First-principles data

## AlN3NbW in P-62m, no. 189
DFT-PBE results
cell volume V (12 atoms): 130.5 Å³

## Ca3HgO6 in C2, no. 5
DFT-r2SCAN results
conventional cell volume: 294.6 Å³
number of formula units Z: 2

## AgGa2Mg3Y3 in P-62m, no. 189
DFT-r2SCAN results
unit-cell volume (Z = 1): 204.8 Å³

## Mn5O8 in C2/m, no. 12
DFT-r2SCAN results
unit cell volume: 267.8 Å³
number of formula units Z: 2

## BaSrMgSn in F-43m
DFT-r2SCAN results
cell volume V: 581.4 Å³
number of atoms in the cell: 16
volume per atom: 36.34 Å³

## AlGa3O14Si4 in P1, no. 1
DFT-PBEsol results
unit cell volume: 241.8 Å³
number of formula units Z: 1
volume per atom: 10.99 Å³

## Ba3CaPd2O6 in C2
vdW-DF-cx results
unit cell volume: 391.9 Å³
number of atoms in the cell: 24
volume per atom: 16.33 Å³

## Co4IrNi2 in R3m, no. 160
DFT-PBEsol results
unit-cell volume (hexagonal axes): 234.5 Å³
number of formula units Z: 3

## Au3INRb in P3m1, no. 156
PET-OMat-S (machine-learned potential) results
volume of the conventional unit cell (Z = 1): 187.4 Å³

## IrMo in P4/mmm, no. 123
HSE12s results
volume of the conventional unit cell: 28.81 Å³
number of atoms in the cell: 2

## CsLi2(OH)3 in P21/m
DFT-HSE06 results
unit cell volume: 211.1 Å³
number of atoms in the cell: 18

## Mo2SSe2Te in P-3m1, no. 164
PBE+D3(BJ) results
cell volume: 241.3 Å³
number of formula units Z: 2

## CoO3Pr in R-3c, no. 167
r2SCAN+U results
unit cell volume (hexagonal axes, Z = 6): 329.4 Å³

## AgCu2Al2 in P3m1
EAM (force field) results
cell volume V: 81.32 Å³
number of atoms in the cell: 5

## As2B3Sb in Cc, no. 9
PET-MAD-S 1.6 (machine-learned potential) results
volume of the unit cell (24 atoms): 361.5 Å³

## SnGeSeTe in Pmn21
rev-vdW-DF2 results
volume of the unit cell: 222.2 Å³
number of formula units Z: 2